DFT results

GaPt2 (Pmma, orthorhombic)
functional: r²SCAN
unit cell volume: 358.1 Å³
number of atoms in the cell: 24
volume per atom: 14.92 Å³

LaTiO3 (P3m1)
functional: SevenNet-l3i5 (machine-learned potential)
remark: doubtful: it relaxed to a cell whose proportions differ from the given one's by over 8%
unit cell volume: 69.54 Å³
number of atoms in the cell: 5
volume per atom: 13.91 Å³

NiB (Cmcm, orthorhombic)
functional: LDA
unit-cell volume (8 atoms): 61.30 Å³

Ta2CrCN2 (Imm2, orthorhombic)
functional: MACE-MPA-0 (machine-learned potential)
conventional cell volume (12 atoms): 121.1 Å³
volume per atom: 10.09 Å³

Zn2CuSr2P3 (P63/mmc, hexagonal)
functional: r²SCAN
unit cell volume: 328.5 Å³
number of formula units Z: 2
volume per atom: 20.53 Å³

Ru5TaSi4 (P4/mmm, tetragonal)
functional: r2SCAN+SOC
volume of the conventional unit cell (Z = 1): 129.9 Å³

Mn2NiLi5O8 (C2/m, monoclinic)
functional: r2SCAN+U
unit cell volume (Z = 2): 264.0 Å³
volume per atom: 8.250 Å³

Sn2Sb2O5 (P21/c, monoclinic)
functional: r2SCAN+rVV10
unit cell volume: 1102 Å³
number of formula units Z: 8
volume per atom: 15.31 Å³

CaMg2CdS4 (Pmn21)
functional: r²SCAN
unit-cell volume (Z = 2): 403.7 Å³

CaMgCu2As2 (R-3m)
functional: r²SCAN
cell volume (hexagonal axes): 678.6 Å³
number of formula units Z: 6
volume per atom: 18.85 Å³

Mo2HfO8 (P-3m1, trigonal)
functional: r²SCAN
volume of the conventional unit cell: 182.5 Å³
number of atoms in the cell: 11
volume per atom: 16.59 Å³

Ba2ZnO2ClBr (I4mm)
functional: vdW-DF-C09
unit-cell volume (14 atoms): 289.7 Å³

GaScGeSiO7 (P1, triclinic)
functional: PBEsol
unit cell volume (Z = 1): 124.3 Å³

α-cristobalite SiO2 (P43212)
functional: PBE
volume of the unit cell (12 atoms): 182.2 Å³
volume per atom: 15.18 Å³

NaRb2NF6 (Fm-3m, cubic)
functional: PET-MAD-S 1.6 (machine-learned potential)
unit cell volume: 557.3 Å³
number of formula units Z: 4

TiNb3NiCu3 (Pmm2)
functional: PBEsol
volume of the unit cell: 115.0 Å³
number of formula units Z: 1

R8 Ge (R-3)
functional: PBEsol
unit cell volume (hexagonal axes): 491.3 Å³
number of atoms in the cell: 24

fluorite-type LaH2
functional: HSE06
unit-cell volume (12 atoms): 180.5 Å³
volume per atom: 15.04 Å³

Co2TmGe2 (I4/mmm, tetragonal)
functional: PBEsol
volume of the conventional unit cell (10 atoms): 152.0 Å³
volume per atom: 15.20 Å³

AlNiMn (P4/nmm, tetragonal)
functional: PET-OMat-S (machine-learned potential)
conventional cell volume (Z = 2): 69.48 Å³

CrCuO4 (Cmcm, orthorhombic)
functional: r2SCAN+U
cell volume (Z = 4): 282.0 Å³

NaSbTe2 (P4mm, tetragonal)
functional: PET-OMat-S (machine-learned potential)
unit cell volume (Z = 1): 132.4 Å³
volume per atom: 33.11 Å³

MoTiSi2 (P21/m, monoclinic)
functional: r²SCAN
cell volume (8 atoms): 115.0 Å³

PuSrRb2O4 (P2/m, monoclinic)
functional: r²SCAN
cell volume: 148.4 Å³
number of atoms in the cell: 8
volume per atom: 18.55 Å³